Calculated properties

1. Al4Ti2Lu in I4/mmm: PBEsol unit-cell volume 246.1 Å³, number of atoms in the cell 14
2. Rh7Sc3P4 in C2/m: r²SCAN+rVV10 unit-cell volume (Z = 2) 406.6 Å³
3. NbW4Ta in P-3m1: PBEsol unit-cell volume 97.15 Å³, number of atoms in the cell 6
4. In2RhLi in Fm-3m: vdW-DF unit-cell volume (Z = 4) 295.7 Å³
5. Sn2CuCaLiTe4 in R3m: HSE06 unit-cell volume (hexagonal axes, Z = 3) 776.0 Å³
6. VLiNaF6 in P312: PBEsol unit-cell volume 102.1 Å³, number of formula units Z 1
7. PbK2Sb2 in Ibam: PET-MAD-S 1.6 (machine-learned potential) unit-cell volume (20 atoms) 854.9 Å³
8. CuPt-ordered Ga2AsSb in R3m: PBE unit-cell volume (hexagonal axes) 322.3 Å³, number of formula units Z 3